Computed values

- monoclinic MgHf2 [C2/m, No. 12]: mBEEF computed band gap Eg 0.00 eV
- monoclinic RbRa27In24OSe19 [Cm, No. 8]: DFT (r2SCAN) computed band gap Eg 0.00 eV
- monoclinic N2Se3O [Cc, No. 9]: rev-vdW-DF2 computed band gap Eg 1.52 eV
- rhombohedral V3Cr4 [R-3, No. 148], +0.5% [0001] uniaxial strain: SG4 computed band gap Eg 0.00 eV
- orthorhombic BaMnO2I [Cmcm, No. 63]: r2SCAN+U+rVV10 computed band gap Eg 2.88 eV
- vacancy-ordered double perovskite Cs2CrI6: r2SCAN+U+rVV10 computed band gap Eg 0.00 eV
- tetragonal ScCo4Sn4Ge2 [I-42m, No. 121]: DFT (r2SCAN) computed band gap Eg 0.00 eV
- monoclinic Li5BrCl4 [C2/m, No. 12]: hybrid DFT (HSE06) computed band gap Eg 6.81 eV
- trigonal Zn2Ga2S5 [P-3m1, No. 164]: HSE06+D3 computed band gap Eg 2.04 eV
- monoclinic C4H7O3N [Pc, No. 7]: hybrid DFT (HSE06) computed band gap Eg 6.70 eV
- triclinic Cd2Hg4Se3S3 [P1, No. 1]: M08-HX computed band gap Eg 2.97 eV
- BaTmFe4O7 [P21]: r2SCAN+U (remark: 4f levels left out) computed band gap Eg 1.67 eV